{"compound": "K2MnCrO4", "space_group": "I-4", "method": "GGA-PBE", "total magnetic moment [μB/formula unit]": 3.00}
{"compound": "YPd2Ga", "space_group": "Pnma", "method": "r²SCAN", "total magnetic moment [μB per formula unit]": 0.00}
{"compound": "C15 ZrMo2", "space_group": "Fd-3m", "method": "GGA-PBE", "net magnetic moment [μB per formula unit]": 0.00}
{"compound": "Zr3Ti5N8", "space_group": "R-3m", "method": "r²SCAN", "net magnetic moment [μB per formula unit]": 0.00}
{"compound": "spinel CuCr2Se4", "method": "WC", "magnetic moment per formula unit [μB]": 5.16}
{"compound": "lithium perrhenate", "space_group": "I4_1/acd", "method": "r²SCAN", "net moment per formula unit [μB]": 0.00}
{"compound": "KRuBi2O6", "space_group": "R3", "method": "AM05", "remark": "another spin order may be lower", "total spin moment per formula unit [μB]": 0.95}
{"compound": "Co3PtNi2", "space_group": "P2/m", "method": "HSE", "remark": "another spin order may be lower", "magnetic moment per formula unit [μB]": 8.14}
{"compound": "Ni5(SeO3)4Br2", "space_group": "P-1", "method": "r²SCAN+U", "total spin moment [μB/formula unit]": 0.00}
{"compound": "KCoMnF7", "space_group": "C2/c", "method": "r²SCAN+U", "magnetic moment per formula unit [μB]": 0.00}
{"compound": "CaCo7Si3", "space_group": "I4/mmm", "method": "r²SCAN", "remark": "the magnetic order is undecided", "total spin moment per formula unit [μB]": 9.03}
{"compound": "wurtzite zinc sulphide", "method": "r²SCAN+rVV10", "magnetic moment per formula unit [μB]": 0.00}
{"compound": "Cu7Co", "space_group": "I4/mmm", "method": "BEEF-vdW", "magnetic moment [μB/formula unit]": 0.00}
{"compound": "K5AuSb2", "space_group": "R-3m", "method": "r²SCAN", "total spin moment [μB per formula unit]": 0.00}
{"compound": "Ti4FeIr3", "space_group": "I4/mmm", "method": "r²SCAN", "total magnetic moment per formula unit [μB]": 0.00}
{"compound": "LaRu2Ge2", "space_group": "I4/mmm", "method": "r²SCAN", "magnetic moment [μB/formula unit]": 0.00}